compound & space group & functional & result \\
\hline
BScW4 & Pmmn, no. 59 & r2SCAN meta-GGA & unit cell volume (72 atoms) 1108 Å³ \\
Nb2PdS6 & C2/m, no. 12 & rev-vdW-DF2 & unit cell volume 346.7 Å³; number of atoms in the cell 18; volume per atom 19.26 Å³ \\
magnesium oxide & P4_2/mnm, no. 136 & PET-OMat-S (machine-learned potential) & cell volume (Z = 4) 102.2 Å³ \\
CuF6Hf & C2/m, no. 12 & r2SCAN+U & unit cell volume 249.1 Å³; number of formula units Z 2; volume per atom 15.57 Å³ \\
CdO3Zn2 & Cm, no. 8 & DFT (PBE) & unit cell volume (Z = 4) 331.4 Å³ \\
AlN2STi4 & P-6m2, no. 187 & HSE06 hybrid DFT & volume of the unit cell 99.36 Å³; number of formula units Z 1 \\
yttrium bromide & R-3, no. 148 & r2SCAN+rVV10 & unit cell volume (hexagonal axes) 821.0 Å³; number of formula units Z 6 \\
HfNbO8Ti2 & C222, no. 21 & PET-OMat-S (machine-learned potential) & unit cell volume (24 atoms) 309.9 Å³; volume per atom 12.91 Å³ \\
InGaAl5Sb7 & R3m & PBEsol+D3(BJ) & cell volume (hexagonal axes, Z = 3) 1219 Å³ \\
AlOs2Si & Fm-3m, no. 225 & DFT (PBE) & unit cell volume 211.5 Å³; number of formula units Z 4; volume per atom 13.22 Å³ \\
PdPtNi2GeSi & P4mm & mBEEF & volume of the conventional unit cell (Z = 1) 76.40 Å³ \\
β-MgMoO4 & C2/m & DFT (PBE) & unit cell volume (Z = 8) 668.2 Å³ \\
ordered Cs1.5Na0.5AuAs & Pm, no. 6 & SevenNet-l3i5 (machine-learned potential) & volume of the conventional unit cell 301.3 Å³; number of atoms in the cell 8; volume per atom 37.66 Å³ \\
Sr(OH)2·H2O & Pmc2_1, no. 26 & r2SCAN+rVV10 & cell volume V (Z = 2) 145.6 Å³ \\
CdPbSSe & R3m, no. 160 & r2SCAN+SOC & unit cell volume (hexagonal axes) 757.9 Å³; number of formula units Z 6 \\
Mg2Y & I4/mmm, no. 139 & OFR2 & unit cell volume (Z = 2) 151.3 Å³; volume per atom 25.21 Å³ \\